Computed values

WC gives LaCoSi (space group P4/nmm) a total spin moment of 0.31 μB per formula unit.

r²SCAN+rVV10 gives monoclinic Fe3Ni3Sb4 (space group C2/m) (remark: the magnetic order is undecided) a total magnetic moment per formula unit of 8.04 μB.

LAK predicts that kagome FeGe has a net moment of 2.6 μB/formula unit.

r²SCAN+rVV10 predicts that LaNd3Ge2S2 (space group I4/mmm) (remark: 4f moments left out) has a net magnetic moment of 0.00 μB/formula unit.

r²SCAN+U gives orthorhombic MnVO4 (space group Pnma) a magnetic moment of 0.00 μB per formula unit.

r²SCAN gives rhombohedral Ti4GeC3 (space group R-3m) a magnetic moment per formula unit of 0.00 μB.

GGA-PBEsol gives tetragonal BaSrRu2O6 (space group P4/mmm) a magnetic moment per formula unit of 3.43 μB.

r²SCAN gives cubic LaIn3 (space group Pm-3m) a total magnetic moment per formula unit of 0.00 μB.

LAK predicts that tetragonal Zr4WCr (space group P4/mmm) (remark: another spin order may be lower) has a magnetic moment of 1.91 μB/formula unit.

r²SCAN predicts that Pt4AgAu (space group Cm) (remark: the magnetic order is undecided) has a net magnetic moment of 0.52 μB/formula unit.

r²SCAN predicts that trigonal NbN2 (space group P-3m1) has a total spin moment per formula unit of 0.00 μB.

r²SCAN predicts that orthorhombic K2MnTe2 (space group Ibam) has a total magnetic moment of 0.00 μB per formula unit.